First-principles data

Q: What does Boltzmann equation in PET-MAD, on a structure that the potential relaxed and DFT didn't give for K<sub>2</sub>AgInAs<sub>2</sub> (space group Ibam, #72) (temperature: 300)?
A: The mean relative phonon linewidth at 300 K (BTE, machine-learning potential) is 9.80 %.